Computed values

According to SevenNet-l3i5 (machine-learned potential), ordered GaP0.25As0.25Sb0.5 [Pm, monoclinic] has a unit cell volume of 204.5 Å³ and a number of atoms in the cell of 8. At the TM level, ZrNiAgSi2 [I-4m2, tetragonal] shows a unit cell volume (Z = 2) of 149.8 Å³. At the r2SCAN level, Cs2AgAlC6 [Amm2, orthorhombic] shows a unit cell volume (Z = 2) of 455.4 Å³. According to PBE, MoMnO4 [Cmmm, orthorhombic] (remark: doubtful) has a cell volume V of 125.0 Å³, a number of formula units Z of 2 and a volume per atom of 10.42 Å³. According to HSE06, PdAgNiSn2 [P3m1, trigonal] has a volume of the conventional unit cell (5 atoms) of 91.49 Å³. At the r2SCAN level, La6Tl4AlGa [C2/m, monoclinic] shows a volume of the unit cell of 723.8 Å³ and a number of formula units Z of 2. According to r2SCAN, BNT [R3, rhombohedral] has a unit-cell volume (hexagonal axes, Z = 3) of 352.3 Å³. At the r2SCAN level, Cu5Zn3S6 [Cm, monoclinic] shows a unit-cell volume (Z = 2) of 481.6 Å³. At the r2SCAN level, La3Se2F2 [R-3m, rhombohedral] shows a unit cell volume (hexagonal axes) of 491.6 Å³ and a number of formula units Z of 3. At the r2SCAN level, W3RuIr2 [P4/mmm, tetragonal] shows a unit-cell volume (6 atoms) of 89.04 Å³. At the r2SCAN level, Ti2ZnSn [C2/m, monoclinic] shows a unit cell volume of 136.4 Å³ and a number of formula units Z of 2. At the r²SCAN+D3(BJ) level, carborundum [P63/mmc, hexagonal] shows a cell volume of 32.79 Å³ and a number of formula units Z of 2. At the r2SCAN level, Ni3Rh2 [R-3m, rhombohedral] shows a conventional cell volume (hexagonal axes, 15 atoms) of 182.2 Å³. According to rMS-RPBEl, CsAu3S2 [P-3m1, trigonal] has a volume of the conventional unit cell (Z = 1) of 222.6 Å³. At the r²SCAN+rVV10 level, BaCo2B2 [I4/mmm, tetragonal] shows a volume of the unit cell (Z = 2) of 147.6 Å³ and a volume per atom of 14.76 Å³. According to PBEsol, MgPbO3 [Pm-3m, cubic] has a unit cell volume (5 atoms) of 72.32 Å³ and a volume per atom of 14.46 Å³. According to PBE+U, Mn4PdO5 [P2/m] has a cell volume of 256.0 Å³ and a number of formula units Z of 2. According to r2SCAN, Cu4ZnFeGe2S8 [Amm2] has a unit-cell volume of 590.7 Å³, a number of atoms in the cell of 32 and a volume per atom of 18.46 Å³. At the LDA level, PbTe [Pm-3m] shows a cell volume of 57.56 Å³ and a number of formula units Z of 1. According to MACE-MPA-0 (machine-learned potential), calcium indium oxide [P21/m, monoclinic] has a cell volume (Z = 2) of 207.0 Å³ and a volume per atom of 14.79 Å³. At the PBEsol level, Sc2RhAu [P4/mmm, tetragonal] shows a unit-cell volume (Z = 1) of 70.19 Å³. According to PBEsol, Cs2SrV4O12 [P4/mmm] has a unit-cell volume (19 atoms) of 348.4 Å³. At the r2SCAN level, FeCo3N [Pm-3m] shows a unit cell volume of 51.35 Å³ and a number of formula units Z of 1. At the PET-MAD-S 1.6 (machine-learned potential) level, In4Br7 [R-3m, rhombohedral] shows a volume of the unit cell (hexagonal axes) of 2378 Å³ and a number of formula units Z of 6. At the HSE06 level, Li2VF5 [C2/c, monoclinic] shows a unit-cell volume of 340.2 Å³ and a number of atoms in the cell of 32. At the PBE level, PtCoSi2 [P21, monoclinic] shows a unit cell volume (8 atoms) of 102.7 Å³ and a volume per atom of 12.84 Å³. At the r2SCAN level, Pt6ZnIn [P4/mmm, tetragonal] shows a cell volume V of 123.8 Å³ and a number of atoms in the cell of 8. According to HSE06, Hf2Zr2C3O [R-3m, rhombohedral] has a cell volume (hexagonal axes, Z = 3) of 300.0 Å³. According to r2SCAN, MnFeSnF6 [C2, monoclinic] has a unit cell volume (18 atoms) of 267.6 Å³ and a volume per atom of 14.87 Å³. According to r2SCAN, ordered ZrGe0.5Si0.5 [P21/m, monoclinic] has a unit cell volume (8 atoms) of 145.4 Å³ and a volume per atom of 18.17 Å³. At the HSE12 level, RbNa2Au3Bi2 [R-3m] shows a unit-cell volume (hexagonal axes, 24 atoms) of 687.8 Å³. According to HSE06, lanthanum orthotantalate [I41/amd, tetragonal] has a cell volume (24 atoms) of 395.9 Å³ and a volume per atom of 16.50 Å³.